Simulation summary

[RPA@r2SCAN] KHCl2 (I4/mcm): formation energy per atom = -1.4 eV atom⁻¹
[optB86b-vdW] MoPt7 (P-6m2, no. 187): formation energy per atom = -0.1 eV atom⁻¹